Calculated properties

Formula; Space group; System; Theory; Remark; Result
FeMgO4Ti; P4_122, tetragonal; -; r2SCAN+U; -; "bulk over shear modulus 2.50; longitudinal sound speed 7.76 km/s; transverse sound speed 3.96 km/s; mean sound speed 4.44 km/s; Debye temperature 596 K; minimum lattice thermal conductivity 1.8 W/(m K)"
AgO7S2Ta; Cmcm, orthorhombic; (100)-plane biaxial strain: +1.6%; LAK; -; calculated band gap 2.8 eV
TlAgTe(100)/MgSc2S4(100) stack; -; -; r2SCAN+rVV10 with HSE06 band edges; -; "valence offset (film less substrate) 1.97 eV; conduction offset (film less substrate) 0.24 eV"
Pb5SSe4; I4/mmm, tetragonal; -; SCAN; -; hole mass (harmonic mean over directions) 0.128 m_e
SrPb2O2Te; P21/m; -; r2SCAN+rVV10 shifted to the HSE06 gap; -; "calculated onset above band gap 0.36 eV; onset of direct absorption at 10 per μm 2.41 eV; direct absorption at 589 nm 0.57 per μm; efficiency of an ideal solar cell 0.5 μm thick by direct absorption 16.9 %"
B19 MoRh; Pmma; (100) surface, 8.8 Å film; r2SCAN; -; density of states within about 0.2 eV of the Fermi level 0.841 states/eV per atom
normal spinel Mg2O4Ti; -; lithium at the magnesium position (Li_Mg), growth conditions giving the lowest defect formation energy; r2SCAN with HSE06 band edges; further charges may be stable; "formation energy with Fermi level at valence band top (charge 0) 2.17 eV; formation energy with Fermi level at valence band top (charge -1) 3.49 eV"
CuO4W; P-1, triclinic; at T = 300 K; r2SCAN; -; "frequency below which heat is carried in 100 nm grains (50%) 57 cm-1; frequency below which heat is carried in 100 nm grains (90%) 247 cm-1"
C17H17N3Zn; C2/c, monoclinic; -; r2SCAN+rVV10; -; "nearest neighbours (H–C) 1.08 Å; nearest neighbours (N–C) 1.33 Å; nearest neighbours (Zn–C) 2.02 Å"
Mg8InTe6Se3; P1; -; HSEsol; -; "calculated band gap with spin-orbit coupling 0.91 eV; density 3.93 g/cm³; energy above competing phases 77 meV/atom"
Al3BC; P6_3/mmc, hexagonal; -; r2SCAN; -; formation energy -0.2 eV/atom
Au2GaIn; P2_1/m, monoclinic; -; r2SCAN; -; "field gradient Vzz (In) 3.70 ×10²¹ V/m²; field gradient's asymmetry (In) 0.20; quadrupole coupling size (In) 69.0 MHz; highest NQR line (In) 11.5 MHz; field gradient Vzz (Ga) 3.11 ×10²¹ V/m²; field gradient's asymmetry (Ga) 0.86"